| crystal | space group | method | remark | result |
|---|---|---|---|---|
| Li$_2$ThAu$_4$ | No. 139 | r2SCAN | - | cell volume V 265.2 Å³; number of formula units Z 2 |
| Mo$_2$WGe$_2$ | No. 127 | PET-OMat-S (machine-learned potential) | - | unit cell volume (Z = 2) 154.8 Å³ |
| C$_9$Si$_7$ | No. 156 | PBEsol | - | unit cell volume (Z = 1) 159.3 Å³ |
| CuInGeSiAs$_4$ | No. 82 | r2SCAN | - | unit cell volume (16 atoms) 365.1 Å³ |
| CaIn | No. 221 | PBE | - | cell volume 57.61 Å³; number of atoms in the cell 2 |
| Cs2Au2HfSe4 | C222 | r2SCAN | - | conventional cell volume 560.3 Å³; number of formula units Z 2 |
| Ga$_3$PSb$_2$ | No. 139 | PET-OMAD-S (machine-learned potential) | doubtful: it relaxed to a cell whose proportions differ from the given one's by over 8% | unit cell volume 252.5 Å³; number of atoms in the cell 12; volume per atom 21.04 Å³ |
| Ca$_5$GeSe$_6$ | No. 12 | r2SCAN+rVV10 | - | unit-cell volume 607.0 Å³; number of atoms in the cell 24; volume per atom 25.29 Å³ |
| cadmoindite (CdIn$_2$S$_4$) | - | SCAN | - | unit cell volume 1291 Å³; number of formula units Z 8 |
| NH$_4$SnI$_5$ | No. 111 | r2SCAN | - | unit-cell volume 343.6 Å³; number of formula units Z 1 |
| HfZrCSi | Pmc21 | r2SCAN | - | volume of the unit cell (8 atoms) 115.0 Å³ |
| BaZn(BO3)F | P-6 | r2SCAN | - | unit cell volume (Z = 1) 95.27 Å³; volume per atom 13.61 Å³ |
| cubic GeTe | Fm-3m | r2SCAN | - | unit cell volume (8 atoms) 211.7 Å³ |
| Mg4Rh2Ag3 | P-3m1 | r2SCAN | - | conventional cell volume 146.1 Å³; number of atoms in the cell 9 |
| YSc$_2$Pd$_4$Zn | No. 166 | PET-OMAD-S (machine-learned potential) | - | unit cell volume (hexagonal axes) 419.3 Å³; number of atoms in the cell 24; volume per atom 17.47 Å³ |
| YbAsO4 | I41/a | r2SCAN | - | volume of the conventional unit cell 270.7 Å³; number of atoms in the cell 24 |